Computed values

- Hg in a 1000 nm thick Ga₁₉In₁₇N₃₆ layer doped to 3 × 10¹⁶ cm⁻³: VASP (PBE+U) transition level referenced to the VBM 0.7167 eV, voltage under open-circuit conditions 1.34 V
- Ca in 10 nm of Ga24In12N36: VASP (PBE+U) transition level referenced to the VBM 0.4567 eV, electron capture barrier ΔE_b 0.770 eV, log10 of the Shockley–Read–Hall lifetime -3.85 s, log₁₀ η_int at 10 A/cm² 1.92 %
- Ga₂₃In₁₃N₃₆ (4 nm thick) with Li-O defects: VASP (HSE06 on PBE+U geometries) transition level referenced to the VBM 0.6987 eV, electron capture barrier ΔE_b 0.160 eV, log10 of the Shockley–Read–Hall lifetime -7.71 s, log₁₀ η_int at 10 A/cm² 0.956 %
- Ga₂₀In₁₆N₃₆ (25 nm thick) with Sr-As defects: HSE06 with charge correction, with the valence edge from PBE+U shifted to HSE06 transition level referenced to the VBM 1.142 eV